With r2SCAN+U, we obtain for ReCrF7 in I4mm a net magnetic moment per f.u. of 0.00 μB.
Calculations on RuNi2Co3 in P3m1 with PBE (remark: another spin order may be lower) yield a net magnetic moment per f.u. of 5.53 μB.
With r2SCAN, we obtain for potassium lanthanum tetrafluoride (KLaF4) in P4/mmm a net magnetic moment per f.u. of 0.00 μB.
Calculations on Fe2YH6 in P4/nmm with r2SCAN yield a net magnetic moment per f.u. of 0.00 μB.
With r2SCAN, we obtain for Pb2CoTi6 in P-62m a net magnetic moment per f.u. of 0.00 μB.
With r2SCAN, we obtain for SnCu2Dy2 in P4/mbm (remark: 4f moments left out) a net magnetic moment per f.u. of 0.00 μB.
Calculations on Al7Rh3V2Y2 in Cmcm with PBE (remark: another spin order may be lower) yield a net magnetic moment per f.u. of 2.65 μB.
Calculations on Sc3LuO6 in Ia-3 with HSE06 yield a net magnetic moment per f.u. of 0.00 μB.
With r2SCAN, we obtain for GaMn2Ta in P4/mmm a net magnetic moment per f.u. of 3.15 μB.
Calculations on Ta2Cs3As4O12I in R-3 with r2SCAN yield a net magnetic moment per f.u. of 0.00 μB.
With r2SCAN+U, we obtain for TlNiO3 in Pnma a net magnetic moment per f.u. of 1.0 μB.
Calculations on VSiCSn in Pmm2 with optB88-vdW (remark: another spin order may be lower) yield a net magnetic moment per f.u. of 2.81 μB.
Calculations on B1 chromium(III) nitride with PBE (remark: not the ground state) yield a net magnetic moment per f.u. of 2.46 μB.
Calculations on NiMnPt2Co4Cu4 in I4/mmm with LDA (remark: another spin order may be lower) yield a net magnetic moment per f.u. of 11.18 μB.
With r2SCAN, we obtain for Mo3Ta5 in Im-3m a net magnetic moment per f.u. of 0.00 μB.
Calculations on Co2Ru2GeSi in P4mm with r2SCAN (remark: another spin order may be lower) yield a net magnetic moment per f.u. of 4.64 μB.
Calculations on Gd2Os in Pnma with r2SCAN+rVV10 (remark: the magnetic order is undecided) yield a net magnetic moment per f.u. of 14.57 μB.
Calculations on AlCu in Pnma with r2SCAN yield a net magnetic moment per f.u. of 0.00 μB.
Calculations on Pt5BeSi2 in P4/nmm with r2SCAN yield a net magnetic moment per f.u. of 0.00 μB.
Calculations on Li2Sb(AsF6)F6 in R-3 with r2SCAN+rVV10 yield a net magnetic moment per f.u. of 0.00 μB.
Calculations on Zr4C2PCl2 in P63/mmc with r2SCAN yield a net magnetic moment per f.u. of 0.00 μB.
Calculations on VNa6PS8 in P-4 with HSE06 yield a net magnetic moment per f.u. of 0.00 μB.
With r2SCAN, we obtain for MnZn2PI3 in Pmm2 a net magnetic moment per f.u. of 0.00 μB.
Calculations on SnHfCo2O6 in P3 with r2SCAN+U+rVV10 yield a net magnetic moment per f.u. of 0.00 μB.
With r2SCANh, we obtain for TaBiBa2O6 in R-3 a net magnetic moment per f.u. of 0.00 μB.
Calculations on NiCoFe2B4 in Pm with PBE (remark: another spin order may be lower) yield a net magnetic moment per f.u. of 1.29 μB.
With LDA, we obtain for CrPt5 in Cmmm (remark: other calculations of this phase find no net moment) a net magnetic moment per f.u. of 2.43 μB.
Calculations on VLi3S4 in P-43m with r2SCAN yield a net magnetic moment per f.u. of 0.00 μB.
With r2SCAN+U, we obtain for Tc3Mo4TaNa7O24 in P1 (remark: the magnetic order is undecided) a net magnetic moment per f.u. of 0.00 μB.
Calculations on RhRuZrY4N in Cc with r2SCAN yield a net magnetic moment per f.u. of 0.00 μB.
Calculations on CaBa2H6 in P-3m1 with r2SCAN+rVV10 yield a net magnetic moment per f.u. of 0.00 μB.
With r2SCAN, we obtain for ThRhBi2Ag20F32 in I-42m (remark: the magnetic order is undecided) a net magnetic moment per f.u. of 3.00 μB.